Simulation summary

At the r2SCAN+rVV10 level, C12H8Cl2N2Pb (C2/c, No. 15) shows a field gradient Vzz (Cl) of -4.12 ×10²¹ V/m², a field gradient's asymmetry (Cl) of 0.82, a quadrupole coupling size (Cl) of 8.14 MHz and a highest NQR line (Cl) of 4.50 MHz.